Calculations on orthorhombic Ni2Y7Se2 in Imm2, #44 with r2SCAN yield a volume of the unit cell of 544.5 Å³, a number of atoms in the cell of 22 and a volume per atom of 24.75 Å³.
With HSE06, we obtain for monoclinic PdZnLa2O6 in P21/c, #14 a volume of the unit cell of 248.4 Å³ and a number of atoms in the cell of 20.
Calculations on Ni2PtPd in C2/m with EAM (force field) yield a volume of the unit cell (8 atoms) of 102.7 Å³.
Calculations on tetragonal Ni4Mg5Sc9 in P4/mmm, #123 with r2SCAN yield a volume of the unit cell of 362.5 Å³ and a number of atoms in the cell of 18.
With rVV10, we obtain for monoclinic AsOF in P21, #4 a volume of the unit cell (6 atoms) of 99.35 Å³.
With PBEsol, we obtain for trigonal MoZrCN in P3m1, #156 a volume of the unit cell of 45.39 Å³ and a number of atoms in the cell of 4.
With SCAN+rVV10, we obtain for tetragonal Pt3Rh in P4/mmm, #123 a volume of the unit cell (Z = 1) of 57.59 Å³.
Calculations on matlockite-type bismuth oxyiodide with RPBE+D3 yield a volume of the unit cell (Z = 2) of 153.8 Å³.
Calculations on monoclinic In5Sr4Ge2 in P2/m, #10 with r2SCAN yield a volume of the unit cell (11 atoms) of 337.9 Å³.
Calculations on tetragonal Ni6SbTe2 in I4mm, #107 with PET-MAD-S 1.6 (machine-learned potential) yield a volume of the unit cell of 273.2 Å³ and a number of formula units Z of 2.
With PBEsol, we obtain for orthorhombic V2PbBa3O8 in Amm2, #38 a volume of the unit cell (Z = 2) of 398.0 Å³.
Calculations on NaCrF4 in P21/c with r²SCAN+U yield a volume of the unit cell (Z = 4) of 297.8 Å³.
Calculations on orthorhombic Co4Pt3Fe4Mn in Pmmm, #47 with MACE-MPA-0 (machine-learned potential) yield a volume of the unit cell (12 atoms) of 154.6 Å³ and a volume per atom of 12.88 Å³.
With r²SCAN+U+rVV10, we obtain for monoclinic FeYKCl6 in C2, #5 a volume of the unit cell of 509.6 Å³ and a number of formula units Z of 2.
With PBEsol+D3(BJ), we obtain for hexagonal GaIn2As3 in P63mc, #186 a volume of the unit cell (12 atoms) of 307.0 Å³.
With HSE06+D3, we obtain for tetragonal sulfur dioxide (SO2) in P42/mbc, #135 a volume of the unit cell (Z = 8) of 345.0 Å³.
With EAM (force field), we obtain for D022 tantalum trialuminide a volume of the unit cell (Z = 2) of 134.7 Å³.
With r2SCAN, we obtain for hexagonal Ga3O6B in P63/m, #176 a volume of the unit cell of 201.8 Å³, a number of atoms in the cell of 20 and a volume per atom of 10.09 Å³.
Calculations on tetragonal PbSiP2 in I-42d, #122 with HSE06 yield a volume of the unit cell of 359.1 Å³, a number of atoms in the cell of 16 and a volume per atom of 22.44 Å³.
With r2SCAN, we obtain for orthorhombic SnZn5Mg6 in Immm, #71 a volume of the unit cell of 441.8 Å³ and a number of formula units Z of 2.
With PBE, we obtain for monoclinic ScGaO3 in C2/m, #12 a volume of the unit cell of 243.7 Å³ and a number of formula units Z of 4.
Calculations on hexagonal CuPd3 in P63/mmc, #194 with r2SCAN yield a volume of the unit cell (Z = 2) of 113.3 Å³ and a volume per atom of 14.16 Å³.
Calculations on rhombohedral CuTa in R-3m, #166 with MACE-MPA-0 (machine-learned potential) yield a volume of the unit cell (hexagonal axes) of 91.62 Å³ and a number of atoms in the cell of 6.
Calculations on tetragonal Cu2CoSrO4 in P4/mmm, #123 with PBEsol yield a volume of the unit cell of 103.6 Å³ and a number of formula units Z of 1.